| Compound | Space group | Theory | Result |
|---|---|---|---|
| Rh$_{4}$PtAl$_{5}$ | #123 | DFT-r2SCAN | conventional cell volume 134.5 Å³; number of formula units Z 1 |
| LuNiIn | #189 | DFT-r2SCAN | conventional cell volume 171.5 Å³; number of atoms in the cell 9 |
| Na$_{4}$MgHgF$_{8}$ | #2 | r²SCAN+rVV10 | conventional cell volume 188.2 Å³; number of formula units Z 1 |
| C$_{12}$H$_{18}$NiO$_{4}$ | #2 | r²SCAN+rVV10 | conventional cell volume (Z = 1) 292.6 Å³ |
| Li$_{5}$Ca$_{2}$Mg$_{5}$C$_{6}$P$_{6}$ | #156 | DFT-r2SCAN | conventional cell volume 398.6 Å³; number of formula units Z 1; volume per atom 16.61 Å³ |
| Mo2ReS5Se | Cm | PBE+D3(BJ) | conventional cell volume 314.6 Å³; number of formula units Z 2; volume per atom 17.48 Å³ |
| InGa$_{2}$SbAs$_{2}$ | #156 | DFT (LDA) | conventional cell volume (6 atoms) 156.2 Å³ |
| gamma′-Ni$_{3}$Al | #221 | vdW-DF-cx | conventional cell volume (Z = 1) 43.96 Å³ |
| ordered SnS$_{1.5}$Se$_{0.5}$ | #8 | r²SCAN+D3(BJ) | conventional cell volume 286.5 Å³; number of atoms in the cell 12 |
| Mg2TiO3 | R-3m | DFT-r2SCAN | conventional cell volume (hexagonal axes, Z = 6) 335.9 Å³ |
| Ba$_{2}$GeP$_{2}$ | #14 | r²SCAN+rVV10 | conventional cell volume (20 atoms) 588.0 Å³ |
| CdAl$_{2}$Te$_{2}$Se$_{2}$ | #5 | DFT-PBEsol | conventional cell volume 399.1 Å³; number of formula units Z 2 |
| LiPaO3 | Cmcm | r²SCAN+rVV10 | conventional cell volume (20 atoms) 227.0 Å³; volume per atom 11.35 Å³ |
| Mo$_{2}$Co$_{2}$IrSi$_{4}$ | #8 | DFT-r2SCAN | conventional cell volume (18 atoms) 260.0 Å³ |
| H$_{2}$HfWO$_{6}$ | #148 | PET-OMAD-S (machine-learned potential) | conventional cell volume (hexagonal axes, 30 atoms) 268.5 Å³ |
| MgCePd$_{2}$P$_{2}$ | #164 | DFT (LDA) | conventional cell volume (6 atoms) 98.85 Å³ |